- Ag2Cu2Te4Ti in C2: r2SCAN volume of the unit cell (18 atoms) 475.2 Å³, volume per atom 26.40 Å³
- In2PAs in C2: PET-MAD-S 1.6 (machine-learned potential) volume of the conventional unit cell 648.9 Å³, number of atoms in the cell 24
- CdMg2Zr2 in I4/mmm: rMS-RPBEl unit cell volume (10 atoms) 222.3 Å³
- Hf2N2Se in Immm: PBEsol cell volume V (10 atoms) 171.9 Å³
- HfZrO4 in I41/amd: PBEsol volume of the unit cell (24 atoms) 256.6 Å³
- MoRu6W in P-6m2: PBE cell volume (8 atoms) 114.2 Å³
- LiVO2F in Cc: r2SCAN+rVV10 volume of the unit cell 189.4 Å³, number of formula units Z 4
- CsNaTe in P4/nmm: HSEsol unit cell volume (6 atoms) 234.4 Å³, volume per atom 39.06 Å³